We ran TASK on the strontium lead zinc chloride SrPbZn2Cl8 (I-4) and found that its hole mass (harmonic mean over directions) is 1.401 m_e and its median energy of the optical transitions is 11.27 eV.

When the zirconium titanium niobium nitride Zr2TiNbN4 (P-6m2) is calculated with r2SCAN+rVV10, the density of states within about 0.2 eV of the Fermi level is 0.405 states/eV per atom.

When MoF4 (C2/c) is calculated with r2SCAN+U+rVV10, the energy of formation is -2.7 eV/atom.

We ran r2SCAN+rVV10 on C14H15FeNO2 (P21) and found that its electron density of states mass is 6.9 m_e, its effective density of conduction states at 300 K is 4.5e+20 per cm³, its distance to the next conduction band is 0.00 eV, its hole density of states mass is 25 m_e, its effective density of valence states at 300 K is 3.1e+21 per cm³ and its distance to the next valence band is 0.00 eV.